{"formula": "AgBr2", "sg": "C2/m", "xc": "r²SCAN+rVV10", "cell volume V (Z = 2) [Å³]": 163.3, "volume per atom [Å³]": 27.21}
{"formula": "AgMg2GaSe4", "sg": "Pmn21", "xc": "HSE06", "volume of the unit cell [Å³]": 413.4, "number of formula units Z": 2}
{"formula": "LaY2H6F3", "sg": "R-3m", "xc": "r2SCAN", "volume of the unit cell (hexagonal axes) [Å³]": 542.8, "number of atoms in the cell": 36}
{"formula": "AlN (aluminium nitride)", "sg": "P42/mnm", "xc": "r2SCAN", "cell volume [Å³]": 86.61, "number of formula units Z": 4}
{"formula": "HfZrTaN3", "sg": "C2/c", "xc": "r²SCAN+rVV10", "volume of the unit cell [Å³]": 271.5, "number of atoms in the cell": 24, "volume per atom [Å³]": 11.31}
{"formula": "TlAl3Te5", "sg": "I212121", "xc": "r²SCAN+rVV10", "unit cell volume [Å³]": 1179, "number of formula units Z": 4}
{"formula": "YTaO4 (yttrium orthotantalate)", "sg": "P-4m2", "xc": "LDA", "unit cell volume (Z = 1) [Å³]": 65.82, "volume per atom [Å³]": 10.97}
{"formula": "Pt6FeNi7", "sg": "P4/mmm", "xc": "PET-OMat-S (machine-learned potential)", "unit cell volume [Å³]": 183.0, "number of formula units Z": 1}